According to r²SCAN, tetragonal CInLuTi₂ (P4/mmm, #123) has a ΔHf of -0.61 eV/atom.
At the r²SCANh level, MgHgTe2 (I-42d) shows a ΔHf of -0.66 eV/atom.
According to r²SCAN, monoclinic CaGa₂O₄ has a ΔHf of -2.46 eV/atom.
According to r²SCAN, HfNiIrPt (Pmmm) has a ΔHf of -0.85 eV/atom.
According to PBEsol, orthorhombic MgSe₃Zn₂ (Cmc2₁, #36) has a ΔHf of -0.84 eV/atom.
At the LDA level, tetragonal CLaMgTi₂ (P4/mmm, #123) (remark: doubtful: it includes the strain energy of another functional's geometry) shows a ΔHf of 0.04 eV/atom.
According to r²SCAN, Sc4Mg3Ga (P4/mmm) has a ΔHf of -0.20 eV/atom.
According to r²SCAN, Ag3Cu7 (C2/m) has a ΔHf of 0.11 eV/atom.
According to PBEsol, hexagonal B₆CrV₂ (P6/mmm, #191) has a ΔHf of -0.66 eV/atom.
At the r²SCAN+rVV10 level, Cs3Ac2NpS6 (C2/m) shows a ΔHf of -2.10 eV/atom.
According to r²SCAN, trigonal Ba₃SSe₂ (P3̄m1, #164) has a ΔHf of -2.40 eV/atom.
According to PET-OMAD-S (machine-learned potential), orthorhombic BIn₄Sb₅ (Imm2, #44) has a ΔHf of 0.11 eV/atom.
At the r²SCAN+rVV10 level, tetragonal CsP₃Zn₄ (P4/mmm, #123) shows a ΔHf of -0.42 eV/atom.
At the AM05 level, Ba2SrCdS4 (P2/m) shows a ΔHf of -1.59 eV/atom.
According to HSE06, Hf10ZnCd (I4/mmm) has a ΔHf of 0.01 eV/atom.
At the r²SCAN+U level, tetragonal BiMnO₄ (I4₁md, #109) shows a ΔHf of -1.41 eV/atom.